trigonal P2O2S [#164]; MACE-MPA-0 (machine-learned potential) (remark: doubtful: it relaxed to a cell whose proportions differ from the given one's by over 8%); unit cell volume (5 atoms): 70.29 Å³
hcp Cr [P63/mmc]; PBEsol; unit cell volume (2 atoms): 23.01 Å³; volume per atom: 11.50 Å³
orthorhombic ordered Al0.5Ga0.5P0.5As0.5 [#24]; PET-OMat-S (machine-learned potential); unit cell volume: 710.7 Å³; number of atoms in the cell: 32
tetragonal TiRh [#129]; PBEsol; unit cell volume (4 atoms): 59.92 Å³
orthorhombic In5P3Te3 [#25]; HSE06; unit cell volume (11 atoms): 332.5 Å³
orthorhombic BaYAgTe3 [#63]; r²SCAN+rVV10; unit cell volume (Z = 4): 769.2 Å³
InGa3AsBi3 [Amm2]; r2SCAN; unit cell volume: 497.4 Å³; number of formula units Z: 2
monoclinic Zn2SnSiN4 [#6]; PBEsol; unit cell volume: 96.28 Å³; number of formula units Z: 1; volume per atom: 12.04 Å³